Calculated properties

compound; symmetry; theory; volume by a learned potential, on a structure that it relaxed and DFT didn't [Å³ per atom]; formation energy by a learned potential, on a structure that it relaxed and DFT didn't [eV per atom]; energy above rivals by a learned potential, on a structure that it relaxed and DFT didn't [meV per atom]
OsTa2Si; P4_2/n; a learned potential, on a structure that the potential relaxed and DFT didn't; 15.84; -0.433; 108
Na4Fe3GaO8; Cc; a learned potential, on a structure that the potential relaxed and DFT didn't; 12.45; -1.849; 80